First-principles data

formula; symmetry; theory; remark; result
chalcopyrite CuGaTe2; I-42d; DFT-LDA; -; "volume of the conventional unit cell 417.0 Å³; number of atoms in the cell 16; volume per atom 26.06 Å³"
CuGe4Se2Te3; Cm; DFT (PBEsol); -; conventional cell volume (20 atoms) 453.7 Å³
orthorhombic Pt3Se2; Pnnm; r²SCAN+rVV10; -; conventional cell volume (10 atoms) 182.9 Å³
orthorhombic Sc3CuO6; Pbam; r2SCAN meta-GGA; -; "unit-cell volume 228.0 Å³; number of atoms in the cell 20; volume per atom 11.40 Å³"
cubic Cr2WTa; Fm-3m; r2SCAN meta-GGA; -; unit cell volume (16 atoms) 225.5 Å³
monoclinic CuLi5O4; C2/m; MACE-MPA-0 (machine-learned potential); -; cell volume (20 atoms) 200.7 Å³
rhombohedral SnCdPAs; R3m; OFR2; -; "cell volume V (hexagonal axes) 320.6 Å³; number of atoms in the cell 12"
cubic InIrMn2; F-43m; optB88-vdW; not the ground state; unit cell volume (16 atoms) 255.3 Å³
Ba2ZrSnO6; P4/mmm; SevenNet-l3i5 (machine-learned potential); -; conventional cell volume (10 atoms) 150.2 Å³
cubic Sn2Pt6B; Fm-3m; r2SCAN meta-GGA; -; unit-cell volume (36 atoms) 568.4 Å³
orthorhombic Cd3SeTe2; Imm2; DFT (PBEsol); -; "volume of the conventional unit cell 381.6 Å³; number of formula units Z 2; volume per atom 31.80 Å³"
Li2La2Si3; Cmcm; PET-MAD-S 1.6 (machine-learned potential); -; "volume of the conventional unit cell 590.6 Å³; number of atoms in the cell 28"
orthorhombic Sn2GaPtBa; Imm2; optB88-vdW; -; unit cell volume (Z = 2) 270.9 Å³
tetragonal Al5CoLa; P4/mmm; r2SCAN meta-GGA; -; "volume of the conventional unit cell 129.2 Å³; number of atoms in the cell 7"
tetragonal Cu2NaAsTe4; I-42m; DFT (PBEsol); -; unit cell volume (16 atoms) 462.6 Å³
monoclinic Ir2GeSi; P21/m; r2SCAN meta-GGA; -; "cell volume V 119.4 Å³; number of formula units Z 2"
tetragonal Ca4MgO5; I4/m; N12; -; "unit-cell volume 252.7 Å³; number of atoms in the cell 20"
monoclinic Zn2As2O7; C2/m; MACE-MPA-0 (machine-learned potential); -; cell volume V (22 atoms) 276.1 Å³
Ti2WSi2; P4/mbm; PET-OMAD-S (machine-learned potential); -; cell volume (10 atoms) 143.8 Å³
monoclinic TaLaCa2O6; Pc; HSE06 hybrid DFT; -; "conventional cell volume (Z = 2) 272.6 Å³; volume per atom 13.63 Å³"
tetragonal PdPtFeTa; I-4m2; PET-OMat-S (machine-learned potential); -; unit cell volume (Z = 2) 119.5 Å³
Janus SnSSe; P3m1; PET-MAD-S 1.6+D3(BJ) (machine-learned potential); -; conventional cell volume (Z = 1) 73.16 Å³
monoclinic Ti2YLaO4N2; Pc; r2SCAN meta-GGA; -; "cell volume 238.8 Å³; number of atoms in the cell 20"
trigonal TiUBiO6; P-31c; r²SCAN+U; -; "unit cell volume (Z = 2) 252.5 Å³; volume per atom 14.03 Å³"
AgBiS2; Pnma; r2SCAN meta-GGA; -; "unit cell volume (Z = 4) 404.2 Å³; volume per atom 25.26 Å³"
tetragonal TiCu2Rb2S4; P42/mcm; r2SCAN meta-GGA; -; unit cell volume (18 atoms) 415.4 Å³
monoclinic Au2Rb2P2S6; C2/m; r²SCAN+rVV10; -; conventional cell volume (24 atoms) 598.3 Å³
CuPt-ordered Ga2PAs; -; revPBE+D3; -; "unit cell volume (hexagonal axes) 265.5 Å³; number of formula units Z 3"
orthorhombic SnLiPS; Pca21; r2SCAN meta-GGA; -; "cell volume (16 atoms) 372.8 Å³; volume per atom 23.30 Å³"
BAl3AsSb3; R3m; PET-OMAD-S (machine-learned potential); -; "unit-cell volume (hexagonal axes) 590.6 Å³; number of formula units Z 3"
rhombohedral TlKI2; R-3m; r²SCAN+rVV10; -; "volume of the unit cell (hexagonal axes) 512.3 Å³; number of atoms in the cell 12; volume per atom 42.69 Å³"
Co3PdNi2; P2/m; PET-OMat-S (machine-learned potential); -; "volume of the unit cell 70.24 Å³; number of atoms in the cell 6"